According to r²SCAN, Ba$_2$Pt$_4$Ga$_3$Sb in P$\bar{4}$m2 has a Drude plasma energy ħΩ_p of 3.96 eV, a root mean square (RMS) electron velocity on the Fermi surface of 5.97 ×10⁵ m/s, an interconnect figure of merit ρλ of 20.0 ×10⁻¹⁶ Ω m², a min. plasma freq. of 2.18 eV, a maximum plasma frequency of 4.60 eV and a ρ × λ (best axis) of 15.1 ×10⁻¹⁶ Ω m².
According to r²SCAN, SrPt$_2$Zn$_2$ in P4/nmm has a Drude plasma energy ħΩ_p of 4.03 eV, a root mean square (RMS) electron velocity on the Fermi surface of 6.18 ×10⁵ m/s, an interconnect figure of merit ρλ of 21.1 ×10⁻¹⁶ Ω m², a min. plasma freq. of 2.98 eV, a maximum plasma frequency of 4.46 eV and a ρ × λ (best axis) of 17.2 ×10⁻¹⁶ Ω m².
At the r²SCAN level, Co$_2$Sb$_3$Te in Pm shows a Drude plasma energy ħΩ_p of 2.89 eV, a root mean square (RMS) electron velocity on the Fermi surface of 5.26 ×10⁵ m/s, an interconnect figure of merit ρλ of 31.6 ×10⁻¹⁶ Ω m², a min. plasma freq. of 2.03 eV, a maximum plasma frequency of 3.85 eV and a ρ × λ (best axis) of 18.6 ×10⁻¹⁶ Ω m².
At the r²SCAN level, MgCo4Al8 in I4/mmm shows a Drude plasma energy ħΩ_p of 3.39 eV, a root mean square (RMS) electron velocity on the Fermi surface of 3.78 ×10⁵ m/s, an interconnect figure of merit ρλ of 18.0 ×10⁻¹⁶ Ω m², a min. plasma freq. of 3.09 eV, a maximum plasma frequency of 3.53 eV and a ρ × λ (best axis) of 17.0 ×10⁻¹⁶ Ω m².
At the r²SCAN level, Zr5NiRu4 in P4/mmm shows a Drude plasma energy ħΩ_p of 3.18 eV, a root mean square (RMS) electron velocity on the Fermi surface of 4.74 ×10⁵ m/s, an interconnect figure of merit ρλ of 26.1 ×10⁻¹⁶ Ω m², a min. plasma freq. of 2.85 eV, a maximum plasma frequency of 3.33 eV and a ρ × λ (best axis) of 24.7 ×10⁻¹⁶ Ω m².
At the r²SCAN level, HfPdPtZn in I-4m2 shows a Drude plasma energy ħΩ_p of 2.30 eV, a root mean square (RMS) electron velocity on the Fermi surface of 3.84 ×10⁵ m/s, an interconnect figure of merit ρλ of 41.2 ×10⁻¹⁶ Ω m², a min. plasma freq. of 1.12 eV, a maximum plasma frequency of 2.70 eV and a ρ × λ (best axis) of 31.0 ×10⁻¹⁶ Ω m².
According to r²SCAN, Ba$_3$Pt$_2$In in P2$_1$/c has a Drude plasma energy ħΩ_p of 1.60 eV, a root mean square (RMS) electron velocity on the Fermi surface of 2.49 ×10⁵ m/s, an interconnect figure of merit ρλ of 51.5 ×10⁻¹⁶ Ω m², a min. plasma freq. of 1.34 eV, a maximum plasma frequency of 1.74 eV and a ρ × λ (best axis) of 45.0 ×10⁻¹⁶ Ω m².
According to r²SCAN, VFe$_4$ in I4/m has a Drude plasma energy ħΩ_p of 4.37 eV, a root mean square (RMS) electron velocity on the Fermi surface of 4.54 ×10⁵ m/s, an interconnect figure of merit ρλ of 12.6 ×10⁻¹⁶ Ω m², a min. plasma freq. of 3.97 eV, a maximum plasma frequency of 4.56 eV and a ρ × λ (best axis) of 11.7 ×10⁻¹⁶ Ω m².